Computed values

In2Te3 in Imm2; r2SCAN+rVV10 and r2SCAN; mean electronic permittivity 9.20
Ba2InSbSe5 in Cmc21; r2SCAN+rVV10 and r2SCAN; mean electronic permittivity 7.64
La3NbO7 in C2221; DFT-r2SCAN; mean electronic permittivity 4.59